{"compound": "MnMgLaGe2", "space_group": "I-4m2", "method": "r2SCAN", "reflectance (450 nm) [%]": 47, "reflectance (550 nm) [%]": 49, "reflectance (633 nm) [%]": 50, "reflectance (650 nm) [%]": 49}
{"compound": "AgHfSi2", "space_group": "P4/nmm", "method": "SevenNet-l3i5 (machine-learned potential)", "remark": "without LO-TO splitting", "top optical phonon [cm⁻¹]": 309}
{"compound": "Mo4CuGd2KO16", "space_group": "C2/c", "method": "r2SCAN", "Neel temperature [K]": 0.15, "mean field temperature [K]": 1.0, "Curie Weiss temperature [K]": -1.4, "magnon bandwidth [meV]": 0.078, "fastest magnon speed [km/s]": 0.037}
{"compound": "Y2CrO6", "space_group": "C2/c", "system": "(001) surface, ending in YO over O", "method": "r2SCAN", "outer atoms move out from slab middle (O) [Å]": 0.15, "outer atoms move out from slab middle (Y) [Å]": -0.32}
{"compound": "GaPtMgCa", "space_group": "Amm2", "method": "r2SCAN", "mean Bader charge (Ca) [e]": 1.36, "mean Bader charge (Mg) [e]": 1.39, "mean Bader charge (Pt) [e]": -2.39, "mean Bader charge (Ga) [e]": -0.36}
{"compound": "ScPoI", "space_group": "Pmmn", "method": "r²SCAN+rVV10", "electrons per atom (filled shells, Sc 3d)": 1.7, "band centre from the valence band top (filled shells, Sc 3d) [eV]": -2.55, "electrons per atom (filled shells, Po 6p)": 4.6, "band centre from the valence band top (filled shells, Po 6p) [eV]": -2.38, "electrons per atom (filled shells, I 5p)": 5.3, "band centre from the valence band top (filled shells, I 5p) [eV]": -3.05}
{"compound": "MgZnS2", "space_group": "Pmc21", "method": "r2SCAN", "spontaneous polarisation [μC/cm²]": 59.3, "switching barrier upper bound [meV/atom]": 113, "polar well depth upper bound [meV/atom]": 113, "ideal switching field upper bound [MV/cm]": 28.9, "non-polar reference's energy above the crystal [meV/atom]": 113}
{"compound": "AgC3O3N2H3S", "space_group": "P21/c", "system": "(10-1) surface", "method": "r²SCAN+rVV10", "surface semilocal electron affinity [eV]": 2.85, "surface semilocal ionisation energy [eV]": 6.47}